First-principles data

Cs2TiPCl (space group P-6m2, #187) was studied in WC (remark: another spin order may be lower), where its total magnetic moment per formula unit equals 1.90 μB. HfCoIn5 (space group P4/mmm, #123) was studied in DFT (r2SCAN), where its total magnetic moment per formula unit equals 0.00 μB. K2AuBi (space group P-3m1, #164) was studied in r2SCAN+rVV10, where its total magnetic moment per formula unit equals 0.00 μB. HoRuGa3 (space group Pm-3m, #221) was studied in r2SCAN+rVV10 (remark: 4f moments left out), where its total magnetic moment per formula unit equals 0.00 μB.